Calculated properties

* tetragonal MoSi2(001)/NaCl-type NaI(100): r2SCAN+rVV10 shortest interatomic distance across the interface 3.02 Å, interface dipole 0.89 eV